First-principles data

With the Bethe-Salpeter equation for an X-ray absorption spectrum (on r²SCAN's bands), we obtain for CsP₃O₈ (P1̄) (element: P, site: P3) (remark: at one of P's 3 sites) a Bethe–Salpeter P 1s photoabsorption cross section at the lowest-energy peak of 0.70 Mb.